Calculated properties

| Formula | Space group | Theory | Result |
|---|---|---|---|
| monoclinic LuScSi2O7 | C2 | GGA-PBEsol | conventional cell volume 262.4 Å³; number of atoms in the cell 22 |
| SrMoO4 | Cmcm | r²SCAN | unit cell volume (24 atoms) 398.5 Å³ |
| orthorhombic Cu2TiO3 | Pmmn | r2SCAN+U+rVV10 | unit-cell volume (12 atoms) 144.8 Å³ |
| tetragonal ordered AgZn0.5Cd0.5 | I-4m2 | MACE-MPA-0 (machine-learned potential) | unit cell volume (8 atoms) 143.4 Å³ |
| trigonal RbNaTeI6 | P312 | LDA | unit cell volume (9 atoms) 386.5 Å³; volume per atom 42.95 Å³ |
| MnPt5Ni6 | P4/mmm | GGA-PBEsol | volume of the unit cell 151.6 Å³; number of atoms in the cell 12 |
| monoclinic HfSnSe4 | P21/m | HSE06+D3 | cell volume (12 atoms) 315.8 Å³ |
| hexagonal Sc3Zn4Si2 | P-62m | r2SCAN+SOC | conventional cell volume 147.7 Å³; number of formula units Z 1; volume per atom 16.41 Å³ |
| tetragonal CaSnCl4 | P4/nmm | rev-vdW-DF2 | volume of the conventional unit cell (Z = 2) 307.4 Å³ |
| NiCdC6N6 | Fm-3m | r²SCAN | unit-cell volume 1227 Å³; number of atoms in the cell 56; volume per atom 21.90 Å³ |
| monoclinic La12Co5Ga | C2/m | r²SCAN | unit-cell volume (Z = 2) 993.2 Å³ |
| orthorhombic Mg2MnPN4 | Fmm2 | HSE | unit cell volume (Z = 4) 354.8 Å³; volume per atom 11.09 Å³ |
| orthorhombic BeZn2S3 | Imm2 | r2SCAN+D3(BJ)-ATM | conventional cell volume 210.2 Å³; number of atoms in the cell 12 |
| triclinic RbTl2SbF6 | P1 | r2SCAN+rVV10 | unit cell volume 194.3 Å³; number of atoms in the cell 10 |
| rhombohedral RuCoGe2Si2 | R-3m | r²SCAN | volume of the conventional unit cell (hexagonal axes) 262.2 Å³; number of formula units Z 3 |
| rhombohedral MoS2 | - | LDA | volume of the conventional unit cell (hexagonal axes) 151.4 Å³; number of atoms in the cell 9; volume per atom 16.83 Å³ |
| rhombohedral ordered TbSe0.5S0.5 | R-3m | r²SCAN | unit cell volume (hexagonal axes, 12 atoms) 272.0 Å³ |
| trigonal K2SeO3 | P-3m1 | LDA | conventional cell volume 212.2 Å³; number of formula units Z 2 |
| TiSi2C3 | Imm2 | r²SCAN | unit cell volume 135.0 Å³; number of formula units Z 2 |
| cubic Ca2AgSb | Fm-3m | GGA-PBEsol | unit-cell volume (Z = 4) 410.0 Å³ |
| monoclinic Ag3AlTe3 | P21 | r2SCAN+rVV10 | conventional cell volume 388.5 Å³; number of atoms in the cell 14 |
| tetragonal In2Te5 | I4/m | PBE+D3(BJ) | volume of the conventional unit cell (Z = 2) 476.4 Å³ |
| orthorhombic Cr2Ru3Rh3Hg4 | Pmmm | MACE-MPA-0 (machine-learned potential) | conventional cell volume 192.4 Å³; number of atoms in the cell 12 |
| Heusler TaCo2Ga | - | PET-OMat-S (machine-learned potential) | conventional cell volume 210.7 Å³; number of formula units Z 4 |